{"compound": "rhombohedral InGa3As2Sb2", "space_group": "R3m, no. 160", "method": "DFT-r2SCAN", "volume of the conventional unit cell (hexagonal axes) [Å³]": 653.4, "number of formula units Z": 3, "volume per atom [Å³]": 27.22}